- Al0.25Ga0.75P/AlP on AlP(110): HSE06 with spin–orbit coupling CBO (AlP − Al$_{0.25}$Ga$_{0.75}$P) -0.448 eV, VBO (Al$_{0.25}$Ga$_{0.75}$P − AlP) 0.471 eV, theoretical bandgap of Al$_{0.25}$Ga$_{0.75}$P 2.227 eV, theoretical bandgap of AlP 2.250 eV